Calculated properties

[r2SCAN] orthorhombic BaPt4Ga in Cmmm, orthorhombic: density ρ = 14.18 g/cm3, energy relative to competing phases = -1 meV/atom, energy of cohesion = 5.32 eV per atom, N(EF) = 0.41 per eV per atom
[PBE] CdI2-type ZrTe2: density ρ = 5.96 g/cm3, energy of cohesion = 4.57 eV per atom, N(EF) = 0.29 per eV per atom [experiment: density 6.38 g/cm³, cohesive energy 4.58 eV per atom (heats of formation)]
[r2SCAN+U] Sr2NiSbO6 in I4/m: density ρ = 6.17 g/cm3, energy relative to competing phases = 30 meV/atom
[r2SCAN+rVV10] orthorhombic CsSrPSe2S2 in Pnma, orthorhombic: density ρ = 3.95 g/cm3, energy relative to competing phases = 16 meV/atom, energy of cohesion = 3.85 eV per atom
[r2SCAN] tetragonal Cs3Ta(O2)4 in I-42m, tetragonal: density ρ = 5.13 g/cm3, energy relative to competing phases = 94 meV/atom, energy of cohesion = 4.30 eV per atom
[PBEsol] RuPSe in P21/c: density ρ = 7.21 g/cm3 [experiment: density 7.14 g/cm³ (arsenopyrite type, 298 K, X-ray density)]
[r2SCAN] trigonal NaNi2S3 in P-3m1, trigonal: density ρ = 3.59 g/cm3, energy relative to competing phases = 21 meV/atom, energy of cohesion = 3.87 eV per atom
[PBE] tetragonal Ta5PtB2 in I4/mcm, tetragonal: density ρ = 15.79 g/cm3, energy relative to competing phases = 100 meV/atom, energy of cohesion = 7.86 eV per atom, N(EF) = 0.58 per eV per atom
[PBEsol] cubic CaPb3 in Pm-3m, cubic: density ρ = 9.538 g/cm3, average nearest-neighbor distance = 3.441 Å, cell length a = 4.866 Å, mean distance d_avg of the 12 nearest atoms from the Ca site = 3.441 Å [experiment: a = 4.901 Å (ordered Cu3Au type)]
[r2SCAN] Ni8Pd4Te5 in I4/m: density ρ = 9.58 g/cm3, energy relative to competing phases = 133 meV/atom, energy of cohesion = 3.89 eV per atom, N(EF) = 0.71 per eV per atom
[r2SCAN] cubic TlBa2SbO6 in Fm-3m, cubic: density ρ = 7.76 g/cm3, energy relative to competing phases = 5 meV/atom, energy of cohesion = 4.68 eV per atom
[PBE] tetragonal NiRhAs in P4/nmm, tetragonal: density ρ = 9.75 g/cm3, energy relative to competing phases = -39 meV/atom, energy of cohesion = 4.88 eV per atom, N(EF) = 0.16 per eV per atom [experiment: density 10.09 g/cm³ (zaccariniite, Cu2Sb type, synthetic, directly measured)]
[r2SCAN] triclinic SrBiVO5 in P-1, triclinic: density ρ = 5.60 g/cm3, energy relative to competing phases = -23 meV/atom, energy of cohesion = 5.39 eV per atom
[r2SCAN] Sr2ScOsO6 in P21/c: density ρ = 6.59 g/cm3, energy relative to competing phases = -100 meV/atom, energy of cohesion = 6.07 eV per atom
[r2SCAN+rVV10] hexagonal AuScO2 in P6_3/mmc, hexagonal: density ρ = 8.33 g/cm3, energy of cohesion = 5.89 eV per atom
[r2SCAN] rhombohedral Ba2AuN in R-3m, rhombohedral: density ρ = 7.14 g/cm3, energy of cohesion = 3.75 eV per atom